Compound, Space group, Theory, net magnetic moment μ [μB/atom]
manganese iron germanide (MnFe6Ge6), "P6/mmm, no. 191", PBE, 0.0
rhombohedral rubidium germanium iodide, "R3m, no. 160", r2SCAN+rVV10, 0.0